Task: estimate the r²SCAN+rVV10 result for Cu3 Hg1 S8 (R-3, No. 148).
Answer: total spin moment per formula unit 0.00 μB

Task: estimate the r²SCAN result for La3Mg2Pd3In (Amm2).
Answer: total spin moment per formula unit 0.00 μB

Q: What does r²SCANh give for KZn4AsP2 (P4/mmm)?
A: The total spin moment per formula unit is 0.00 μB.

Task: estimate the r²SCAN result for I1 Mo1 S1 (F-43m, No. 216).
Answer: total spin moment per formula unit 0.00 μB

Task: estimate the r²SCAN result for Rb1 Te3 U1 Zn1 (Cmcm, No. 63) (remark: the magnetic order is undecided).
Answer: total spin moment per formula unit 3.0 μB

Q: What does rev-vdW-DF2 give for Cl1 Mn2 P1 (P3m1, No. 156)?
A: The total spin moment per formula unit is 0.22 μB.

Q: What does r²SCAN give for Gd2Ti2O5S2 (I4/mmm)?
A: The total spin moment per formula unit is 0.00 μB.

Q: What does r²SCAN+rVV10 give for Na2Sn(OH)6 (R-3)?
A: The total spin moment per formula unit is 0.00 μB.